Simulation summary

1. indium thallium aluminum antimonide In2TlAlSb4 (P-4m2, #115): PBE volume of the unit cell (Z = 1) 283.1 Å³, volume per atom 35.39 Å³
2. SnSTe (P3m1): PBE+D3(BJ) volume of the unit cell 79.37 Å³, number of atoms in the cell 3, volume per atom 26.46 Å³
3. hafnium cadmium carbide Hf2CdC (R-3m, #166): r2SCAN volume of the unit cell (hexagonal axes) 209.4 Å³, number of atoms in the cell 12
4. Sb2SiS5 (P2_1/c, #14): r2SCAN+rVV10 volume of the unit cell 848.3 Å³, number of formula units Z 4
5. platinum cadmium hydride Pt2CdH2 (I4/mmm, #139): r2SCAN volume of the unit cell 113.3 Å³, number of atoms in the cell 10
6. indium sulfide In6S7 (P2_1/m, #11): BLYP volume of the unit cell (26 atoms) 684.8 Å³, volume per atom 26.34 Å³
7. magnesium copper oxide MgCuO2 (P-6m2, #187): PBEsol volume of the unit cell (4 atoms) 43.15 Å³
8. rhombohedral BS: rev-vdW-DF2 volume of the unit cell (hexagonal axes) 163.9 Å³, number of formula units Z 6